Calculated properties

1. PbGe9 (Imm2): SCAN unit cell volume 490.2 Å³, number of formula units Z 2
2. ZnLi3 (Pm-3m): PET-OMAD-S (machine-learned potential) unit cell volume 64.46 Å³, number of atoms in the cell 4, volume per atom 16.11 Å³
3. AuS2 (Fmmm): DFT (LDA) (remark: doubtful: it relaxed to a cell whose proportions differ from the given one's by over 8%) unit cell volume 224.6 Å³, number of atoms in the cell 12
4. HfCo4Pt (F-43m): DFT-HSE06 unit cell volume (Z = 4) 326.6 Å³, volume per atom 13.61 Å³
5. CaMgGa2Al (I-4m2): MACE-MPA-0 (machine-learned potential) unit cell volume (10 atoms) 214.1 Å³
6. Cs4H3F (I4/mmm): DFT-PBEsol unit cell volume (Z = 2) 466.9 Å³, volume per atom 29.18 Å³
7. RaHfF6 (R-3): PBE0 unit cell volume (hexagonal axes) 392.4 Å³, number of atoms in the cell 24, volume per atom 16.35 Å³
8. Zn2SnTe2Se2 (P2): DFT-HSE06 unit cell volume 204.6 Å³, number of formula units Z 1
9. cubic boron antimonide: DFT-PBEsol unit cell volume 142.6 Å³, number of atoms in the cell 8
10. cubic perovskite barium titanium oxide: SevenNet-l3i5 (machine-learned potential) unit cell volume 65.68 Å³, number of atoms in the cell 5
11. Pd5GaP (P4/mmm): DFT-PBEsol unit cell volume (Z = 1) 101.2 Å³
12. zircon-type praseodymium chromate(V): DFT-PBEsol unit cell volume (24 atoms) 328.8 Å³
13. Ba4Au3Zn (Pmm2): DFT-HSE06 unit cell volume 283.4 Å³, number of formula units Z 1
14. Sn2BiSbTe5 (R3m): r2SCAN+rVV10 unit cell volume (hexagonal axes) 906.9 Å³, number of atoms in the cell 27, volume per atom 33.59 Å³
15. VNi3 (Pmmn): SOGGA unit cell volume (8 atoms) 85.50 Å³, volume per atom 10.69 Å³
16. In2ScN3 (Cmc21): MACE-MPA-0 (machine-learned potential) unit cell volume (24 atoms) 373.8 Å³, volume per atom 15.57 Å³